First-principles data

Sr<sub>3</sub>YIn<sub>4</sub> (P4/mmm, #123)
functional: r2SCAN
absorption cross section per unit volume of a small sphere in water from 400 to 700 nm: 23 μm²/μm³
absorption cross section per unit volume of a small sphere in water from 700 to 1350 nm: 7.0 μm²/μm³

Au<sub>4</sub>AgIn (Cmmm, #65)
functional: HSE06
density of states within about 0.4 eV of the Fermi energy: 0.240 states/eV per atom